Crystal, Space group, Method, Conventional cell volume (16 atoms) [Å³]
MgPd14Bi, P4/mmm, r²SCAN, 248.2